First-principles data

| Crystal | Symmetry | Case | Functional | Result |
|---|---|---|---|---|
| film of Pm-3m TmTl(100) on Cmce CoGe<sub>2</sub>(110) | - | - | r²SCAN+rVV10 | ideal work of separation (W<sub>sep</sub>) 3.44 J/m2; closest atomic contact across the interface 2.53 Å; contact potential -1.23 eV |
| Sn<sub>2</sub>MgCa<sub>3</sub> | Ibam, #72 | for T = 300 K | r²SCAN | grain-interior phonon thermal conductivity parallel to a at 100 nm grain size 1.4 W m⁻¹ K⁻¹; lattice thermal conductivity along the b axis within a single 100 nm grain 1.2 W m⁻¹ K⁻¹; lattice thermal conductivity along the c axis within a single 100 nm grain 1.9 W m⁻¹ K⁻¹ |
| Mn2CuGa4 | I4/mmm | - | r²SCAN | optical reflectivity R at 450 nm 49 %; optical reflectivity R at 550 nm 51 %; optical reflectivity R at 633 nm 52 %; optical reflectivity R at 650 nm 52 % |
| CaCs<sub>2</sub>Cl<sub>2</sub>I<sub>2</sub> | I4/mmm, #139 | - | MACE-MPA-0 (machine-learned potential) | frequency of the lowest Γ-point optical mode (negative values denote imaginary frequencies) 27.29 1/cm |